According to r²SCAN+U+rVV10, LiWCl6 [P1] has an energy above hull (E_hull) of 0.0 meV/atom and a ρ_calc of 3.58 g/cm^3.